First-principles data

Compound & Space group & Method & MAE density [MJ/m³] & Magneto-crystalline anisotropy energy E_MCA [meV per magnetic atom] \\
\hline
Mn2Fe2NiIrGa2 & P-4m2 & r2SCAN + SOC & 3.07 & 0.39 \\
MnRh4AgGa2 & P4/mmm & r2SCAN + SOC & 0.24 & 0.17 \\
Mn3Pt4Al & I4/mmm & r2SCAN + SOC & 4.68 & 1.1 \\
Fr2CoMnS4 & Fddd & r2SCAN + SOC & 0.12 & 0.092 \\